Computed values

optB88-vdW run on Pt4SSe7 [P3m1] (remark: doubtful: it includes the strain energy of another functional's geometry) finished: formation energy from the elements = -0.36 eV atom⁻¹
DFT (r2SCAN) run on GaFe5Ge2 [I4/mmm] finished: magnetization M = 1.68 Bohr magnetons per atom
derived from DFT (r2SCAN) run on Ag4Sb2O5 [Pnna] finished: starting DFT (r2SCAN) gap for G0W0 = 2.06 eV
r2SCAN+rVV10 run on La2SiAs [Cmcm] finished: reflectance (λ = 450 nm) = 37 %, reflectance (λ = 550 nm) = 36 %, reflectance (λ = 633 nm) = 37 %, reflectance (λ = 650 nm) = 37 %
DFT (r2SCAN) run on sillenite-type GaBi12O20 finished: nearest-neighbour bond length d(Ga–O) = 1.87 Å, nearest-neighbour bond length d(Bi–O) = 2.07 Å
DFT (r2SCAN) run on GdSrF5 [P4/mmm] finished: magnetization M = 1.00 Bohr magnetons per atom
r2SCAN+rVV10 run on C7H7NO5 [P21/c] finished: convex hull distance ΔE_hull = 228 meV/atom, cohesive energy (E_coh) = 4.99 eV atom⁻¹, crystal density = 1.69 g/cm^3
r2SCAN+rVV10 run on C8H12Cl3N5Os [C2/c] finished: per-atom electron population of the occupied Os(5d) states = 5.6, normalized first moment of the occupied Os 5d projected density of states about the VBM = -4.02 eV, per-atom electron population of the occupied C(2p) states = 2.8, normalized first moment of the occupied C 2p projected density of states about the VBM = -4.76 eV, per-atom electron population of the occupied N(2p) states = 3.4, normalized first moment of the occupied N 2p projected density of states about the VBM = -5.46 eV
r2SCAN+rVV10 run on melt-quenched amorphous SiAlLaOxNy (Si:Al:La = 41:30:29, O:N = 68:32) (remark: a learned potential made the glass) finished: volumetric mass density = 4.14 g/cm^3
HSE06+SOC run on ZnSiP [C2/m], p-type transport finished: maximum S²σ/τ at 600 K for abs(S) ≥ 100 μV/K = 11 ×10¹⁰ W/(m K² s), maximum S²σ/τ at 900 K for abs(S) ≥ 100 μV/K = 26 ×10¹⁰ W/(m K² s)
r2SCAN+rVV10 run on VAgRb2Se4 [Fddd] finished: c_V(298 K) = 0.294 J g⁻¹ K⁻¹
DFT (r2SCAN) run on RhSiTe(001) surface [P2_1/c], Te-terminated, with Si beneath, from the bulk band edges finished: surface EA = 4.46 eV
DFT (r2SCAN) run on Mo4BiCs5O16 [C2/c] finished: m_h at 2° to [100] = 2.5 m_0, hole eff. mass (2° from ab-plane normal) = 7.6 m_0
PBEsol, with the gap widened to HSE06's run on K2AsS3 [C2/m] finished: ε_∞ (scissor-corrected to the HSE06 gap) = 3.3, static dielectric constant ε_0 with a scissor correction to the HSE06 gap = 6.0
r2SCAN+SOC run on Cu2SiSe3 [Cc] (remark: The undoped crystal's own electrons and holes change the coefficient by 10 μV/K or more up to 10¹⁸ per cm³ at 600 K and up to 10¹⁹ at 900 K, and the second set's often at heavier doping and lower temperature too. Those values, of which some even have their sign reversed, hang on the gap, and on giving electrons and holes the same relaxation time. r2SCAN usually makes a gap too narrow. HSE06 gives these bands a gap of 1.37 eV) finished: thermopower of the undoped material at 600 K assuming DOS-proportional scattering = -534 μV/K, thermopower of the undoped material at 900 K assuming DOS-proportional scattering = -344 μV/K
DFT (LDA) run on Sb2Se2Te [R-3m], [11-20]–[0001] shear strain: +1.5% finished: lowest optical phonon frequency at Γ (imaginary shown as negative) = 58.19 1/cm
SevenNet-0+D3(BJ) (machine-learned potential) run on AgBaSbO4 [P-42c] finished: atomic volume = 23.5 Å^3/atom
hybrid DFT (HSE06) run on ferroelastic K1.5Na0.5SeO4 finished: theoretical minimum vertical gap between the valence and conduction bands = 5.96 eV, theoretical electronic band gap E_g with SOC included = 5.95 eV
r2SCAN+rVV10 with HSE06 band edges run on molybdenum(IV) telluride [P-6m2], Re(Mo) defect, Wyckoff site 2h, x = 1/3, y = 2/3, z = 0.32 finished: no. of unpaired e⁻ (charge +1) = 0.00, no. of unpaired e⁻ (charge 0) = 1, no. of unpaired e⁻ (charge -1) = 0.00
r2SCAN+rVV10 run on In2Ba3P4 [Pnnm] finished: modulus of rigidity (G) = 26.5 GPa, Young's modulus of elasticity = 66.2 GPa, lateral contraction ratio ν = 0.25, crystal density = 4.68 g/cm^3, bulk modulus under hydrostatic loading = 40.9 GPa, universal elastic anisotropy (A_U) = 0.94
the learned potential PET-MAD, at its own relaxed structure and not DFT's run on LaO2 [P1] finished: V_0 (MLIP-relaxed structure) = 16.60 Å^3/atom, formation energy from a machine learning potential at its own optimized geometries = -3.056 eV atom⁻¹, ΔE_MLIP vs. competing phases (all phases MLIP-relaxed) = 108 meV/atom
GW (G₀W₀@r2SCAN) run on AgMg2InS4 [I-42m] finished: theoretical minimum vertical gap between the valence and conduction bands = 3.26 eV, Z(VBM) = 0.77, Z_CBM = 0.81, theoretical electronic band gap E_g with SOC included = 3.24 eV, theoretical E_g^dir (with SOC) = 3.24 eV
r2SCAN+U run on Pu3PdRb2O12 [R-3] finished: per-atom electron population of the occupied Rb(4p) states = 6.0, normalized first moment of the occupied Rb 4p projected density of states about the VBM = -10.01 eV, per-atom electron population of the occupied Pd(4d) states = 7.7, normalized first moment of the occupied Pd 4d projected density of states about the VBM = -3.75 eV, per-atom electron population of the occupied Pu(6d) states = 1.6, normalized first moment of the occupied Pu 6d projected density of states about the VBM = -3.74 eV
DFT (r2SCAN) run on diamond cubic elemental silicon [Fd-3m], Zn(Si)-Co(i) complex finished: E_bind (Zn(Si)^0 + Co(i)^+ -> (Zn(Si)-Co(i))^+, positive = bound) = 0.84 eV, E_bind (Zn(Si)^- + Co(i)^+ -> (Zn(Si)-Co(i))^0, positive = bound) = 1.08 eV, E_bind (Zn(Si)^2- + Co(i)^+ -> (Zn(Si)-Co(i))^-, positive = bound) = 1.30 eV